Computed values

Calculations on monoclinic Ti$_{4}$Pt$_{3}$CoSi$_{8}$ (Pm) with DFT (r2SCAN) yield a conventional cell volume of 242.0 Å³ and a number of atoms in the cell of 16.
With rigid-ion Morse (force field), we obtain for hexagonal aluminium oxide (P6$_{3}$/mmc) a cell volume V of 87.71 Å³ and a number of atoms in the cell of 10.